## Ta6VOs [I4/mmm]
r²SCAN results
magnetisation μ_0M: 0.094 T
P(E_F): -21 %

## Rb3U4O12 [R-3m]
r2SCAN+U results
rubidium 4p occupation number per atom: 5.9
centre of gravity of the occupied Rb 4p states with respect to the top of the valence band: -9.50 eV
uranium 6d occupation number per atom: 1.6
centre of gravity of the occupied U 6d states with respect to the top of the valence band: -3.62 eV
uranium 5f occupation number per atom: 2.5
centre of gravity of the occupied U 5f states with respect to the top of the valence band: -1.74 eV

## Sr3Fe2Ge3O12 [Ia-3d]
r2SCAN+U results
average Bader volume of Sr: 15.4 Å^3
average Bader volume of Fe: 7.8 Å^3
average Bader volume of Ge: 8.1 Å^3
average Bader volume of O: 13.9 Å^3

## Mg2Si2As3P [C2]
r²SCAN results
lattice thermal conductivity along the most conductive direction at 300 K (BTE, r2SCAN): 18.41 W/(m·K)

## GaAlInN3 [Cc]
evGW@r2SCAN results
median energy of optical transitions: 8.679 eV

## Ba3Pd4Bi2Sb2 [P-3m1]
r2SCAN+rVV10 results
partial DOS of Ba 5d states at E_F per eV and Ba atom: 0.27
partial DOS of Pd 4d states at E_F per eV and Pd atom: 0.32
partial DOS of Bi 6s states at E_F per eV and Bi atom: 0.026
partial DOS of Bi 6p states at E_F per eV and Bi atom: 0.77
partial DOS of Sb 5s states at E_F per eV and Sb atom: 0.018
partial DOS of Sb 5p states at E_F per eV and Sb atom: 0.49

## H3CdSI3 [P1], atomically thin sheet, thickness of 2 layers
HISS results
remark: doubtful
CBM depth below vacuum: 2.69 eV

## Zr0.926Te0.074Se2 [P-3m1], random alloy
r2SCAN+rVV10 results
enthalpy of formation: -1.45 eV per atom